DFT results

Task: estimate the r²SCAN result for 99Ru Mössbauer spectroscopy of Zn₂Ru₂SrC in P4/mmm, no. 123.
Answer: Ru isomer shift δ (vs. Ru metal) -0.32 mm/s, signed quadrupole coupling constant (QCC) of Ru 0.86 mm/s, electric field gradient V_zz at Ru 11.2 ×10²¹ V/m² and asymmetry parameter of the electric field gradient at Ru 0.22

Task: estimate the r²SCAN+rVV10 result for Ba₂S in P4₂/mnm, no. 136.
Answer: average Bader volume of Ba 46.0 Å³ and average Bader volume of S 36.8 Å³

Task: estimate the r²SCAN result for Cu2ZrTeSe2 in C2/m.
Answer: conduction-band density-of-states effective mass 0.97 mₑ, electron effective density of states (Nc) at 300 K 2.4e+19 cm^-3, energy difference between the first and second conduction bands 0.44 eV, hole effective mass 0.29 mₑ, effective hole mass for density of states calculations 0.55 mₑ and valence-band effective DOS at 300 K 1e+19 cm^-3

Q: What does r²SCAN give for a self-trapped electron in SrCa4O5 in C2/m (remark: no self-trapped carrier was found)?
A: The self-trapping energy is 0.00 eV.

Q: What does r²SCAN give for PaLaN₂Te in I4mm, no. 107 (at 300 K)?
A: The a-axis lattice thermal conductivity of a single 100 nm grain is 8.6 W/m·K, the κ_L along b in a single 100 nm grain is 8.6 W/m·K and the grain-interior phonon thermal conductivity parallel to c at 100 nm grain size is 1.4 W/m·K.

Task: estimate the r²SCAN result for substitutional aluminum on the tin site in Sn₂Ag₄La₃Ge₂ in C2/m, no. 12 (1 in 6).
Answer: electronic density of states near the Fermi level (within about 0.4 eV) 0.315 states/eV per atom

Task: estimate the r²SCAN + spin-orbit coupling result for tin sesquisulfide in P2₁/m, no. 11 (remark: The undoped crystal's own electrons and holes change the coefficient by 10 μV/K or more up to 10¹⁸ per cm³ at 600 K and up to 10¹⁹ at 900 K, and the second set's often at heavier doping and lower temperature too. Those values, of which some even have their sign reversed, hang on the gap, and on giving electrons and holes the same relaxation time. r2SCAN usually makes a gap too narrow. HSE06 gives these bands a gap of 0.95 eV).
Answer: intrinsic S at 900 K -80 μV K⁻¹

Q: What does Boltzmann equation in the hybrid HSE06 give for ilmenite-type magnesium metagermanate in R3̄, no. 148 (temperature: 300, grain: 20)?
A: The HSE06-BTE ⟨κ_l⟩ at 300 K is 16.30 W/m·K, the phonon thermal conductivity κ_ph in the direction where it is lowest, from the Boltzmann equation with HSE06 at 300 K is 13.97 W/m·K, the lattice thermal conductivity anisotropy ratio κ_max/κ_min at 300 K (BTE, HSE06) is 1.25, the average phonon linewidth-to-frequency ratio at 300 K from the Boltzmann transport equation with HSE06 is 1.21 %, the coherence fraction κ_C/κ_L at 300 K (HSE06, BTE) is 2.30 % and the orientation-averaged phonon thermal conductivity at 300 K for a crystallite size of 20 nm, calculated with the HSE06 hybrid functional is 5.6 W/m·K.

Q: What does r²SCAN + spin-orbit coupling give for Ag2TeSe in Cm (remark: The undoped crystal's own electrons and holes change the coefficient by 10 μV/K or more up to 10²¹ per cm³ at 300 K, up to 10²¹ at 600 K and up to 10²¹ at 900 K, and the second set's often at heavier doping and lower temperature too. Those values, of which some even have their sign reversed, hang on the overlap, and on giving electrons and holes the same relaxation time. r2SCAN can close a real gap. HSE06 gives these bands no gap)?
A: The intrinsic Seebeck coefficient at 300 K with DOS scattering is -7 μV K⁻¹, the intrinsic Seebeck coefficient at 600 K with DOS scattering is -13 μV K⁻¹ and the intrinsic Seebeck coefficient at 900 K with DOS scattering is -16 μV K⁻¹.

Q: What does PBEsol give for ScAgGeO₄ in I4̄, no. 82?
A: The formation energy is -1.92 eV/atom.

Task: estimate the r²SCAN result for Zr4SiAs in P4/mcc.
Answer: bulk modulus K 132 GPa

Q: What does r²SCAN give for PaRu3 in Pm-3m?
A: The density of states at the Fermi level with spin-orbit coupling is 1.03 per eV per atom.

Task: estimate the r²SCAN+rVV10 result for Cmcm SrSn(010) on top of Fm3̄m MgO(100).
Answer: shortest interatomic distance across the interface 2.62 angstrom and interface dipole barrier 0.629 eV

Q: What does r²SCAN+rVV10 give for ordered In₀.₅Ga₀.₅F₂ in C2/c, no. 15?
A: The electron effective mass parallel to the layers is 0.60 mₑ, the conduction-band density-of-states effective mass is 0.92 mₑ, the electron effective density of states (Nc) at 300 K is 2.2e+19 cm^-3, the energy difference between the first and second conduction bands is 1.38 eV, the hole effective mass is 2.3 mₑ and the intralayer hole effective mass is 2.6 mₑ.

Q: What does PBEsol give for Al₂Ga₄AsP₅ in Cm, no. 8 (remark: doubtful)?
A: The m_e* is 0.33 mₑ.

Q: What does r²SCAN give for Zr2V2GeSi in P4mm?
A: The density of states at the Fermi level is 0.43 per eV per atom.

Q: What does r²SCAN give for ordered Cs₀.₅Na₀.₅HgF₄ in P1̄, no. 2?
A: The [110] hole mass is 7.2 mₑ.

Task: estimate the r²SCAN result for Y₂BaSi₂O₇F₂ in P1̄, no. 2.
Answer: specific heat capacity at constant volume c_V (T = 298 K) 0.488 J g⁻¹ K⁻¹

Task: estimate the DD-RSH-CAM with spin-orbit coupling result for Al₂SrAs₂O₇ in R3̄c, no. 167.
Answer: calculated band gap 7.42 eV

Q: What does r²SCAN give for cuprous oxide in P2₁/m, no. 11?
A: The solar absorptance at zero transmittance is 69 %, the fraction of daylight transmitted by a 10-nm-thick film is 51 %, the width of the photon-energy range with hyperbolic dispersion is 0.00 eV and the mean interband ε″ (800–2500 nm) is 4.6.

Q: What does HSE06 + spin-orbit coupling give for n-type conduction in tricalcium tungstate in P2₁/c, no. 14?
A: The (S²σ/τ)_max at T = 300 K subject to abs(S) ≥ 100 μV/K is 8.0 ×10¹⁰ W/(m K² s).

Q: What does r²SCAN give for ordered InP₀.₆As₀.₂Sb₀.₂ in Cm, no. 8 (+0.75% biaxial strain in the (001) plane)?
A: The wavenumber of the lowest-lying optical phonon at the Brillouin zone centre (negative if imaginary) is 44.46 1/cm.

Task: estimate the PBEsol result for ordered MgSiP₀.₅Sb₀.₅As in C2, no. 5 (-1.5% biaxial strain in the (001) plane) (remark: without LO-TO splitting).
Answer: highest Γ-point phonon frequency 465 1/cm

Q: What does r²SCAN+rVV10 give for ScBiSe₃ in Pnma, no. 62?
A: The area-averaged γ of the equilibrium crystal shape (ECS) is 0.39 J/m^2, the dominant facet family's share of the equilibrium crystal shape (ECS) area is 48 %, the flatness of the equilibrium crystal shape is 1.92, the Wulff shape elongation is 1.1, the sphericity (Wulff construction) is 0.81 and the formation energy ΔE_f for a 5 nm crystallite is -1.093 eV/atom.